Within DFT (r2SCAN), monoclinic Y6Ag3Al (space group No. 11) is found to have an E_above_hull of 54 meV atom⁻¹, a crystal binding energy relative to isolated atoms of 3.93 eV atom⁻¹, a D(EF) of 0.72 per eV per atom, a Sommerfeld constant without mass enhancement of 16.9 mJ/(mol K²) and a D_calc of 5.64 g/cm³.